DFT-r2SCAN predicts that tetragonal Br4Cs2I2Sn (space group I4/mmm, no. 139) has a cell volume (Z = 2) of 721.3 Å³ and a volume per atom of 40.07 Å³. DFT-r2SCAN gives cubic La3NpO8 (space group Pm-3m, no. 221) a cell volume of 169.8 Å³ and a number of atoms in the cell of 12. DFT-r2SCAN gives CrVS3 (space group P6322) a cell volume (10 atoms) of 168.9 Å³. DFT-PBEsol gives YInCu2O4 (space group P2/m) a cell volume of 115.5 Å³ and a number of atoms in the cell of 8. DFT-r2SCAN gives monoclinic Cu2MoO5 (space group C2/c, no. 15) a cell volume of 393.6 Å³ and a number of formula units Z of 4. SevenNet-0 (machine-learned potential) predicts that orthorhombic Pt5V (space group Cmmm, no. 65) has a cell volume (Z = 2) of 183.5 Å³. DFT-r2SCAN gives tetragonal B2Mg2NiRh5 (space group P4/mbm, no. 127) a cell volume (20 atoms) of 249.0 Å³ and a volume per atom of 12.45 Å³. DFT-r2SCAN predicts that orthorhombic CuHf4Ru3 (space group Pmmm, no. 47) has a cell volume of 134.8 Å³ and a number of atoms in the cell of 8. DFT-PBE predicts that breithauptite (nickel antimonide) (space group P6_3/mmc, no. 194) has a cell volume of 70.69 Å³ and a number of atoms in the cell of 4. SevenNet-l3i5 (machine-learned potential) predicts that hexagonal La2O3 (space group P-3m1) has a cell volume (Z = 1) of 83.03 Å³. GFN1-xTB (tight binding) gives tetragonal As2In3P (space group I-4m2, no. 119) a cell volume of 330.4 Å³ and a number of atoms in the cell of 12. SevenNet-l3i5+D3(BJ) (machine-learned potential) gives monoclinic I8TiZr (space group C2, no. 5) a cell volume of 749.9 Å³ and a number of formula units Z of 2.